Simulation summary

## SrCa2Ga2Si2 (space group Immm)
DFT-r2SCAN results
cell volume V (Z = 2): 343.3 Å³

## ScGaAl2N4 (space group P3m1)
DFT-PBE results
cell volume V: 95.12 Å³
number of atoms in the cell: 8

## Ti3P2Te3 (space group P-62m)
PET-OMAD-S (machine-learned potential) results
cell volume V (Z = 1): 156.1 Å³

## ZrC (space group I4/mmm)
DFT-PBEsol results
cell volume V (4 atoms): 50.97 Å³

## NbBe4Si (space group P-6m2)
DFT-r2SCAN results
cell volume V (Z = 1): 62.70 Å³

## KB2F7 (space group P1)
r²SCAN+rVV10 results
cell volume V: 129.3 Å³
number of atoms in the cell: 10

## CuNb2Se6 (space group C2/m)
r²SCAN+D3(BJ)-ATM results
cell volume V: 400.2 Å³
number of formula units Z: 2
volume per atom: 22.23 Å³

## SrSb2O4 (space group C2/m)
r²SCAN+rVV10 results
cell volume V (Z = 4): 502.9 Å³